Task: estimate the vdW-DF-cx result for monoclinic Cd2BaRb2Se4 (space group C2/m, #12) (remark: doubtful).
Answer: reciprocal of the direction-averaged inverse hole effective mass 0.943 mₑ